Simulation summary

r2SCAN+rVV10 predicts that InSi2Sb (P2_1) has a cell volume of 2198 Å³ and a number of formula units Z of 20.

PBEsol gives KGdTe2 (R-3m) a unit cell volume (hexagonal axes) of 418.4 Å³, a number of formula units Z of 3 and a volume per atom of 34.87 Å³.

r²SCAN predicts that zinc-blende BeS (F-43m) has a unit-cell volume (Z = 4) of 116.3 Å³.

PBEsol predicts that Sc2RePt3Si4 (P-4m2) has a conventional cell volume (10 atoms) of 161.5 Å³.

r2SCAN+D3(BJ) predicts that TaMoC2 (P4/mmm) has a cell volume V of 42.57 Å³, a number of formula units Z of 1 and a volume per atom of 10.64 Å³.

PBEsol predicts that ScRuGa2 (Fm-3m) has a cell volume of 240.8 Å³, a number of atoms in the cell of 16 and a volume per atom of 15.05 Å³.

r²SCAN predicts that LaAuO3 (P2_1/m) has a unit-cell volume (Z = 2) of 157.7 Å³.

MACE-MPA-0 (machine-learned potential) gives Cd2Mg8S8TeSe (Pm) a cell volume V of 505.6 Å³ and a number of formula units Z of 1.

r²SCAN predicts that Sn2PbSiO8 (P2) has a unit cell volume of 133.7 Å³, a number of formula units Z of 1 and a volume per atom of 11.14 Å³.

PET-OMAD-S+D3(BJ) (machine-learned potential) predicts that CuAu-ordered InGaSb2 (P-4m2) has a volume of the conventional unit cell of 121.4 Å³ and a number of formula units Z of 1.

optPBE-vdW gives TiSiO4 (P63mc) a unit cell volume (Z = 2) of 252.2 Å³ and a volume per atom of 21.01 Å³.

HSE06 predicts that SrNi2Al (R-3m) has a volume of the conventional unit cell (hexagonal axes) of 235.5 Å³ and a number of formula units Z of 3.